Q: What does r2SCAN+rVV10 give for trigonal MgZn3S3Te (space group P3m1, trigonal)?
A: The unit cell volume is 178.1 Å³ and the number of atoms in the cell is 8.

Task: estimate the r²SCAN result for trigonal RbHgIrF6 (space group P312, trigonal).
Answer: unit cell volume 172.6 Å³ and number of atoms in the cell 9

Q: What does GGA-PBEsol give for monoclinic Y3Hf2ZrP6 (space group C2/m, monoclinic)?
A: The unit cell volume (Z = 2) is 468.1 Å³.

Task: estimate the r2SCAN+rVV10 result for monoclinic LiTlBe2Cl6 (space group C2/c, monoclinic).
Answer: unit cell volume (40 atoms) 960.8 Å³

Task: estimate the r2SCAN+U result for triclinic MgMn4Si8O22 (space group P1, triclinic).
Answer: unit cell volume (35 atoms) 419.3 Å³

Q: What does GGA-PBEsol give for Sn5HgSe6 (space group C2/m)?
A: The unit cell volume (Z = 2) is 615.6 Å³.

Task: estimate the r²SCAN result for Sr2HgF6 (space group Immm).
Answer: unit cell volume (18 atoms) 279.4 Å³ and volume per atom 15.52 Å³

Task: estimate the MACE-MPA-0 (machine-learned potential) result for cubic V6PdPt (space group Pm-3, cubic).
Answer: unit cell volume (8 atoms) 110.8 Å³